Y₈CuZn₂ (C2/m) / r²SCAN / V/N: 26.9 A^3/atom
As2TeS2 (P21/c) / r2SCAN+rVV10 / magnetization M: 0.00 μB/atom
Sr₂LaNbO₆ (C2/m), same cell size and shape as Ba₂LaNbO₆ / HSE06+BSE (remark: doubtful) / binding energy of the lowest Q = 0 exciton: 0.807 eV / lowest optically allowed excitonic transition energy: 4.191 eV / n_BSE(589 nm): 2.192
C₁₂H₁₄CdI₂N₂ (C2/c) / r2SCAN+rVV10 / zz component of the I electric-field-gradient tensor in its principal axis system: 30.4 ×10²¹ V/m² / EFG asymmetry (I): 0.24 / unsigned quadrupole coupling constant (QCC) of I: 506 MHz / maximum iodine nuclear quadrupole resonance (NQR) frequency: 150 MHz
Ba2MnScTe5 (Cmc21), at 300 K / r2SCAN+rVV10 (remark: metallic, and in good metals electrons carry most of the heat; the lattice part leaves out scattering by electrons, so may be too high) / lattice thermal conductivity: 0.93 W/m·K / lattice thermal conductivity without isotope scattering: 0.94 W/m·K / lattice thermal conductivity κ_L for 100 nm grains: 0.76 W/m·K / lattice contribution to the thermal diffusivity: 0.78 mm²/s / volumetric specific heat at constant volume: 1.19 MJ/(m³ K) / heat-capacity-weighted anharmonic phonon linewidth as a percentage of frequency: 2.3
Mn₄P₃ (C2/m) / HSE06 / electronic density of states near the Fermi level (within about 0.4 eV): 0.382 states/eV per atom / near-E_F spin polarization: -6.45 % / maximum site-projected spin moment: 3.736 Bohr magnetons
LuGeTe₄ (Cmc2₁), under 1.5 GPa pressure / r2SCAN+rVV10 / lattice constant a: 3.960 Å / lattice parameter b: 15.82 Å / cell length c: 11.27 Å / ρ: 7.130 g/cc / mean NN distance: 2.748 Å / mean bond length between the Lu site and its 8 nearest neighbours: 3.057 Å
TiP (Fm-3m) / r²SCAN / electronic density of states near the Fermi level (within about 0.2 eV): 0.641 states/eV per atom / Fermi-surface average of v_F: 5.388 10⁵ m/s / polycrystalline shear modulus in the Voigt-Reuss-Hill approximation: 87.93 GPa / Hill-averaged Young's modulus: 218.9 GPa / elastic stiffness constant C11: 331.1 GPa / elastic stiffness constant C12: 48.74 GPa
Ca2Y2Zn3 (R-3m) / r²SCAN / real relative permittivity (n² − k²) at 633 nm: -2.4 / optical dielectric constant (imaginary part, 633 nm): 9.5
BaCrSeO₆ (C2), (101̄) surface, O termination above BaCrSeO₃, from the bulk band edges / r²SCAN / surface electron affinity: 4.42 eV
CsVAt₃ (P6₃/mmc) / r2SCAN+rVV10 / valence-band hole effective mass within the ab plane: 6.5 mₑ / c-axis hole mass m_h,c: 2.6 mₑ
Ge₅P₁₂S₅ (Pm) / HSE06 / calculated band gap: 0.98 eV
monolayer Bi₂Se₃ in contact with ZrTe₂ / r2SCAN+rVV10 with HSE06 band edges (remark: this method failed a lab check: a barrier's change between two contacts, against spectra) / hole Schottky barrier: 1.27 eV
K₃La₂CeS₆ (C2/m) / r2SCAN+rVV10 / electron effective mass: 1.20 mₑ
cubic K₂O(111)/cubic CeO₂(111) junction / r2SCAN+rVV10 / W_sep: 0.453 J/m^2 / minimum atom–atom distance between film and substrate: 2.77 Å / dipole-induced potential shift at the interface: -2.42 eV
AsI3 (R-3), on the r2SCAN+rVV10 structure / RPA / atomization energy per atom: 1.78 eV/atom [expt.: cohesive energy = 1.76 eV per atom (heats of formation)]